Calculated properties

antiperovskite Ca3PbO
functional: r2SCAN with spin-orbit coupling
E_inv (r2SCAN, negative for inverted bands): -0.19 eV

SrThCu2Sn2 [P-3m1, No. 164]
functional: r2SCAN with spin-orbit coupling
E_inv (r2SCAN, negative for inverted bands): -0.01 eV